Calculated properties

* Zr₄N [Cmce, No. 64]: DFT-r2SCAN total magnetic moment 0.00 μB per formula unit
* Mn6SiPo4 [I4/mmm]: r2SCAN+rVV10 total magnetic moment 0.00 μB/formula unit
* Ag₂SiTe₃ [Imm2, No. 44]: r2SCAN+rVV10 total spin moment per formula unit 0.00 μB
* PbSi₆ [P2₁/m, No. 11]: DFT-r2SCAN total spin moment 0.00 μB/formula unit
* SrVF₅ [C2/c, No. 15]: PBE+U net magnetic moment 0.00 μB per formula unit
* MnSe [Pa3̄, No. 205]: DFT-r2SCAN total magnetic moment 0.00 μB per formula unit
* Ti₄WCu₃ [P4/mmm, No. 123]: DFT (LDA) (remark: another spin order may be lower) magnetic moment 1.33 μB per formula unit
* Ba₂Sr₂Co₃F₁₄ [P6̄2m, No. 189]: PBE+U (remark: another spin order may be lower) net moment per formula unit 3.00 μB
* MnInGaS₄ [R3m, No. 160]: r2SCAN+rVV10 magnetic moment per formula unit 0.00 μB
* HoBr3 [C2/m]: r2SCAN+rVV10 (remark: 4f moments left out) total spin moment per formula unit 0.00 μB
* RhV2Te6 [C2/m]: r2SCAN+rVV10 magnetic moment per formula unit 0.00 μB
* Zr4TlC2Bi3 [R-3m]: DFT-r2SCAN total magnetic moment 0.00 μB per formula unit